Computed values

* LiFe2P3O10 (P21/m, #11): HSE06 calculated band gap 4.02 eV
* ZrW2O8 (P213): r2SCAN phonon contribution to the Helmholtz free energy (T = 50 K) 70 meV/atom, phonon contribution to the Helmholtz free energy (T = 100 K) 67 meV/atom, phonon contribution to the Helmholtz free energy (T = 200 K) 54 meV/atom, phonon contribution to the Helmholtz free energy (T = 298 K) 34 meV/atom, phonon contribution to the Helmholtz free energy (T = 600 K) -64 meV/atom, phonon contribution to the Helmholtz free energy (T = 1000 K) -247 meV/atom
* RhSbAs (P21/c, #14), S substitutional on As, under the most favorable growth conditions for the defect: r²SCAN with HSE06 band edges (remark: further charges may be stable) defect formation energy at mid-gap 0.33 eV
* Mn3GeC (Pm-3m, #221): r2SCAN bare plasma frequency ω_pl 2.81 eV, rms electron group velocity at E_F 2.47 ×10⁵ m/s, ρλ 17.1 ×10⁻¹⁶ Ω m²
* Zr4Co3 (C2/m, #12): r2SCAN g(E_F) 0.70 per eV per atom
* TaNb3V4O20 (Pm, #6), hole carriers: HSE06+SOC Seebeck coefficient at 300 K and a carrier concentration of 1e+18 cm⁻³ 678 μV/K, Seebeck coefficient at 300 K and a carrier concentration of 1e+19 cm⁻³ 480 μV/K, Seebeck coefficient at 300 K and a carrier concentration of 1e+20 cm⁻³ 284 μV/K, Seebeck coefficient at 300 K and a carrier concentration of 1e+21 cm⁻³ 102 μV/K
* Ca2AuGa (P21/m): r2SCAN mean net atomic charge of Ca from Bader analysis 1.37 e, mean net atomic charge of Au from Bader analysis -1.70 e, mean net atomic charge of Ga from Bader analysis -1.03 e
* SrNiCuZn (R3m, #160): SCAN mean density of states in a window of roughly ±0.2 eV centred on E_F 0.444 states/eV per atom, mean Fermi speed 5.203 10⁵ m/s
* Sc3Zn2 (P4/mmm, #123): r2SCAN CIE 1976 lightness 74, a* 0.00, b* 2, CIE 1976 a,b chroma 2
* Cmcm ZrSi(001) on C2/c Cu6Sn5(100): r²SCAN+rVV10 ideal work of separation 2.35 J/m2, shortest distance across the interface 2.34 Å, contact potential difference (CPD) -0.898 eV
* RaCrS2 (P4/nmm), Cl substituting for S (6-fold site), 1 in 16: r2SCAN mean density of states in a window of roughly ±0.4 eV centred on E_F 0.192 states/eV per atom, DOS spin polarization near E_F 96.35 %, total magnetic moment per cell 33.01 μB, largest single-site spin moment (m_max) 3.844 μB
* GaAl3AsSb3 (P3m1), +1.2% uniaxial strain along [0001]: PBEsol+D3(BJ) calculated band gap 0.00 eV
* ScGe3O6H3 (R3m), at 6 GPa: PBEsol directionally averaged hole effective mass (harmonic mean) 3.139 m₀
* Sr2AlWO6 (Fm-3m, #225): r²SCAN+rVV10 maximum magnetic moment on an individual atom 0.45 μB, J_s 0.10 T, absolute spin polarisation at the Fermi level 100 %, FM stabilisation energy against the most favourable competing order 31 meV per magnetic atom
* Sr2Cu(BO3)2 (P21/c, #14): r2SCAN V_zz(Sr) 6.71 ×10²¹ V/m², quadrupole asymmetry parameter for strontium 0.40, absolute value of eQV_zz/h at the strontium nucleus 49.5 MHz, highest-frequency Sr NQR line 8.14 MHz, V_zz(Cu) -3.15 ×10²¹ V/m², quadrupole asymmetry parameter for copper 0.43
* MgH2Se2O8 (P21/c, #14): r2SCAN electronic band gap at the r2SCAN level without SOC 4.41 eV
* Zr4IrCu3 (R-3m, #166): r2SCAN bulk elastic modulus 140 GPa
* Mn3PtN antiperovskite(100) slab, MnPt termination above Mn2N: r2SCAN work function φ 4.44 eV
* Na2Li2RhO4 (C2/m): r2SCAN hull distance 23 meV/atom, energy of cohesion 4.03 eV atom⁻¹, ρ_calc 3.80 g/cm^3
* ScTa2O6 (P321, #150): r2SCAN bulk modulus under hydrostatic loading 225 GPa
* C5H16ClN2O4PPd (P-1, #2): r²SCAN+rVV10 V_zz(P) 3.54 ×10²¹ V/m², quadrupole asymmetry parameter for phosphorus 0.64, V_zz(Cl) 14.9 ×10²¹ V/m², quadrupole asymmetry parameter for chlorine 0.35, absolute value of eQV_zz/h at the chlorine nucleus 29.5 MHz, highest-frequency Cl NQR line 15.1 MHz
* C14H24LiP (P-1, #2): r²SCAN+rVV10 n-type DOS effective mass 1.3 m₀, effective conduction band density of states (300 K) 3.7e+19 per cm³, energy separation between the two lowest conduction bands 0.23 eV, effective mass of holes 17 m₀, hole DOS effective mass 9.2 m₀, valence-band effective DOS at 300 K 7e+20 per cm³
* Sb on an AlP (001) substrate: r²SCAN with HSE06 band edges (remark: this method failed a lab check: a barrier's change between two contacts on one III–V crystal; this method failed a lab check: a barrier's change between two nitrides or other such compounds on Si or Ge) φ_Bn 0.64 eV, φ_Bp 1.61 eV
* K2MgInCl6 (R-3m): r²SCAN+rVV10 hull distance 95 meV/atom, energy of cohesion 3.35 eV atom⁻¹, ρ_calc 2.42 g/cm^3
* Hf4C3N (Pm-3m, #221): SevenNet-l3i5 (machine-learned potential) atomic volume 12.3 Å^3/atom
* ThHg2Cd (Fm-3m, #225): r2SCAN atomic volume 24.5 Å^3/atom
* Bi2Te3 (C2/m, #12): HSE06+D3(BJ) calculated band gap 1.03 eV; vs experimental value: Bi2Te3 (R-3m): band gap 0.13 eV (298 K)
* Mg2ZnCd3Se3Te3 (Cm, #8): HSE06 lowest zone-centre optic mode frequency (negative when imaginary) 41.77 cm⁻¹
* BaCdO2 (Pnma, #62): r2SCAN highest polar LO phonon frequency 483 cm⁻¹
* ZrNi4Sn (F-43m): r2SCAN net spin moment 0.11 μB per atom
* La3IrIn5 (P-62m): r2SCAN per-atom electron population of the occupied In(5s) states 1.1, occupied In 5s band centre relative to E_F -5.65 eV, per-atom electron population of the occupied In(5p) states 2.1, occupied In 5p band centre relative to E_F -2.23 eV
* LaHg2 (P6/mmm, #191): vdW-DF-cx net spin moment 0.00 μB per atom